DFT results

According to PET-OMat-S+D3(BJ) (machine-learned potential), CH$_3$I [P2$_1$/c] (remark: doubtful: it relaxed to a cell whose proportions differ from the given one's by over 8%) has a unit cell volume (20 atoms) of 323.9 Å³ and a volume per atom of 16.20 Å³.

According to r2SCAN+U, KBa$_7$Cu$_4$(AsO$_4$)$_7$(SO$_4$) [Pm] has a unit cell volume (Z = 1) of 890.2 Å³.

At the r2SCAN level, Zr$_8$FeNi$_3$ [P422] shows a unit cell volume of 220.3 Å³, a number of atoms in the cell of 12 and a volume per atom of 18.36 Å³.

According to optB86b-vdW, NaZnSb (sodium zinc antimonide) [P4/nmm] has a unit cell volume (6 atoms) of 145.8 Å³ and a volume per atom of 24.31 Å³.

At the PBEsol level, CoAgAl5 [Cm] shows a unit cell volume (14 atoms) of 209.0 Å³.

At the r2SCAN+rVV10 level, NbS2Cl2 [Cmce] shows a unit cell volume (Z = 8) of 872.8 Å³.

According to optB88-vdW, gamma′-TaCo$_3$ has a unit cell volume (4 atoms) of 47.81 Å³.

According to SevenNet-0 (machine-learned potential), NaScBi$_2$O$_6$ [R3] has a unit cell volume (hexagonal axes, Z = 3) of 435.5 Å³ and a volume per atom of 14.52 Å³.

According to r2SCAN, Y$_3$AuAg$_2$ [P-3m1] has a unit cell volume of 141.0 Å³ and a number of atoms in the cell of 6.

At the MACE-MPA-0 (machine-learned potential) level, Pb3HfTi2O9 [P4mm] shows a unit cell volume of 216.2 Å³ and a number of atoms in the cell of 15.

According to PBEsol, WGeSi [P4/mmm] has a unit cell volume of 84.75 Å³, a number of formula units Z of 2 and a volume per atom of 14.13 Å³.

According to r2SCAN, ordered Ba$_{0.5}$Ca$_{0.5}$IrGe$_3$ [Amm2] has a unit cell volume of 407.9 Å³ and a number of atoms in the cell of 20.

According to PBE, Ti$_2$CoAl [P4/mmm] has a unit cell volume of 58.76 Å³, a number of formula units Z of 1 and a volume per atom of 14.69 Å³.

According to r2SCAN, Ta$_4$NbMo$_3$ [Pmmm] has a unit cell volume of 135.7 Å³, a number of formula units Z of 1 and a volume per atom of 16.96 Å³.

According to PBEsol, Ni$_2$CuSn$_4$ [R-3m] has a unit cell volume (hexagonal axes, Z = 3) of 385.7 Å³.

According to HISS, NbTiMo4 [Cmmm] has a unit cell volume (Z = 2) of 188.7 Å³.

According to r2SCAN, Ba$_2$Mg$_2$Zn$_{15}$ [R-3m] has a unit cell volume (hexagonal axes) of 1034 Å³ and a number of atoms in the cell of 57.

According to r2SCAN+rVV10, AgBS$_2$ [I-42d] has a unit cell volume of 255.2 Å³ and a number of atoms in the cell of 16.

According to r2SCAN+U, Ni$_2$SiO$_4$ (nickel(II) orthosilicate) [Cmmm] has a unit cell volume (Z = 2) of 136.4 Å³ and a volume per atom of 9.740 Å³.

At the r2SCAN level, PbV$_2$O$_6$ (lead metavanadate) [Pnma] shows a unit cell volume (36 atoms) of 456.5 Å³.

At the r2SCAN level, TiTaCN [P3m1] shows a unit cell volume (4 atoms) of 41.51 Å³.

According to MACE-MPA-0 (machine-learned potential), Ga$_2$PSb [P3m1] has a unit cell volume of 102.0 Å³ and a number of formula units Z of 1.

At the PET-OMat-S (machine-learned potential) level, ordered Pt$_2$CuIn$_{0.5}$Ga$_{0.5}$ [I4/mmm] shows a unit cell volume (16 atoms) of 242.2 Å³ and a volume per atom of 15.14 Å³.

According to PET-OMAD-S (machine-learned potential), Cd$_3$Hg$_2$Se$_5$ [I-4m2] has a unit cell volume of 568.0 Å³ and a number of formula units Z of 2.